r2SCAN+U gives the (023) pseudobrookite-type CoTi₂O₅ surface a specific surface energy of 0.86 J/m^2.

r2SCAN+rVV10 predicts that the (010) KAlH₄P₄O₁₄ surface in P1̄ (top layer half a layer of KH₂, then O) has a specific surface energy of 0.44 J/m^2.